Simulation summary

Compound, Symmetry, Method, Result
C2 Ge2 Si3 Zr1, P3m1, PBEsol, unit cell volume 135.5 Å³; number of formula units Z 1
Au2InGaTe4, I-42m, HSE06, unit-cell volume (16 atoms) 506.3 Å³
Cd1 Cu2 Ge1 S1 Te3, Cm, r2SCAN, cell volume 419.3 Å³; number of formula units Z 2
La1 Mn1 Ru1 Si2, I-4m2, PBEsol, unit cell volume (10 atoms) 170.4 Å³
Bi1 Cu1 Na2, Cmcm, SevenNet-0 (machine-learned potential), volume of the unit cell 415.9 Å³; number of formula units Z 4
Co1 Pd1, Cmcm, r2SCAN, unit cell volume 105.0 Å³; number of formula units Z 4
NbAl, Fd-3m, PBEsol, cell volume V 261.7 Å³; number of atoms in the cell 16
Ba4 Br1 F1 N2, R-3m, r2SCAN-L, "volume of the conventional unit cell (hexagonal axes, Z = 3) 619.2 Å³"